1. Li2CdIn in F-43m: PET-OMAD-S (machine-learned potential) cell volume 294.4 Å³, number of atoms in the cell 16, volume per atom 18.40 Å³
2. HgTe in F-43m: PBE cell volume 294.1 Å³, number of atoms in the cell 8, volume per atom 36.76 Å³
3. Sn2GeSe3 in P-3m1: r2SCAN cell volume (6 atoms) 152.2 Å³, volume per atom 25.36 Å³
4. Ta3MoWC5 in Imm2: PBEsol cell volume (Z = 2) 213.4 Å³
5. ordered Ba2Si0.5Ge0.5O4 in Pmn21: r2SCAN+D3(BJ) cell volume 454.7 Å³, number of atoms in the cell 28, volume per atom 16.24 Å³
6. L12 YPt3 in Pm-3m: revTPSS cell volume (4 atoms) 67.32 Å³
7. c-boron nitride: MACE-MPA-0 (machine-learned potential) cell volume (Z = 4) 48.04 Å³, volume per atom 6.005 Å³
8. SrCrO4 (strontium chromate) in I41/a: r2SCAN+rVV10 cell volume (24 atoms) 326.6 Å³
9. NaCaI3 in Pnma: PBEsol cell volume (20 atoms) 768.8 Å³
10. L12 Ni3Ge in Pm-3m: PBE cell volume (Z = 1) 45.83 Å³
11. Co2PtNi4 in Imm2: SevenNet-l3i5 (machine-learned potential) cell volume (Z = 2) 162.1 Å³
12. ScNiZn3Bi4 in P3: r2SCAN+rVV10 cell volume 1678 Å³, number of atoms in the cell 72